WHfMo2S8 in P-6m2 by rVV10 (remark: without LO-TO splitting) → highest zone-center phonon frequency 427 cm⁻¹
VCuZn6 in Amm2 by r²SCAN → mean Bader basin volume (V) 11.9 Å³, mean Bader basin volume (Cu) 13.6 Å³, mean Bader basin volume (Zn) 14.1 Å³
PaNiP in P63/mmc by r²SCAN → net magnetic moment 0.0 μB per atom
Y2Ni2CSi2 in C2/m, P = 1.5 GPa by PET-OMat-S (machine-learned potential) (remark: without LO-TO splitting) → highest zone-center phonon frequency 784 cm⁻¹
Hf3Ni12Sn in P4/mmm by r²SCAN → interband ε2 (0.5 eV) 19, interband ε2 (0.75 eV) 21, interband ε2 (1 eV) 42, interband ε2 (1.25 eV) 41, interband ε2 (1.5 eV) 46, interband ε2 (2 eV) 33
La4AsSe7 in P-4m2, in the La4AsTe7 lattice by GGA-PBEsol → bulk modulus 30 GPa
Tm2Ti2O7 in Fd-3m, Mg on Tm's site by DD-RSH-CAM (remark: 4f levels left out) → transition level above valence band (0/-1) 1.39 eV, transition level below conduction band (0/-1) 4.06 eV
IrSiS in P21/c, interstitial hydrogen (H_i) by r2SCAN with HSE06 band edges (remark: further charges may be stable) → transition level above valence band (+1/-1) 1.34 eV, transition level below conduction band (+1/-1) 0.47 eV
La2Ni3PtSn4 in P-4m2 by r²SCAN → electrons per atom (filled shells, Pt 5d) 9.0, band centre from the Fermi level (filled shells, Pt 5d) -3.49 eV, electrons per atom (filled shells, Sn 5s) 1.4, band centre from the Fermi level (filled shells, Sn 5s) -7.76 eV, electrons per atom (filled shells, Sn 5p) 2.8, band centre from the Fermi level (filled shells, Sn 5p) -2.98 eV
Sr6TiRu2O12 in C2/m by r²SCAN → electron density of states mass 4.1 m_e, effective density of conduction states at 300 K 2.1e+20 per cm³, distance to the next conduction band of its spin 0.23 eV, hole mass 7.3 m_e, hole density of states mass 6.7 m_e, effective density of valence states at 300 K 4.3e+20 per cm³
high-pressure clinoenstatite (magnesium metasilicate) in C2/c, biaxial ε∥ = -2.25%, (001) plane by rigid-ion Morse (force field) (remark: doubtful: the cell's symmetry or starting geometry may have kept it from a lower structure) → lowest optical phonon at the zone centre (negative if imaginary) 143.5 cm⁻¹
Ni2BeSi2 in P4/mmm by r²SCAN → density 5.41 g/cm³, energy above competing phases 97 meV/atom, cohesive energy 4.86 eV/atom, states at Fermi level 0.33 per eV per atom
BiAs3S6 in P21/m, positive charge carriers (holes) by HSE06+SOC → highest power factor over relaxation time (300 K) 10 ×10¹⁰ W/(m K² s), highest power factor over relaxation time (600 K) 16 ×10¹⁰ W/(m K² s), highest power factor over relaxation time (900 K) 22 ×10¹⁰ W/(m K² s)
α-cesium antimony chloride in P-3m1 by r2SCAN and r2SCAN+rVV10 → electronic permittivity 3.58, ionic permittivity 7.16, refractive index 1.89, birefringence 0.014, reflectance below the gap 0.095, electronic polarisability 49.6 Å³ per formula unit
GeSb2Te4 (GST124) in R3m, tellurium-on-antimony antisite (Te_Sb), 3a site, fractional coordinates 0, 0, 0.24, growth limit where the defect forms most readily by r2SCAN+rVV10 with HSE06 band edges (remark: further charges may be stable) → formation energy with Fermi level at valence band top (charge +1) 0.80 eV, formation energy with Fermi level at valence band top (charge 0) 0.94 eV, formation energy with Fermi level at valence band top (charge -1) 0.98 eV
Tl2Zn3Se4 in P2/c by r²SCAN → formation energy -0.7 eV per atom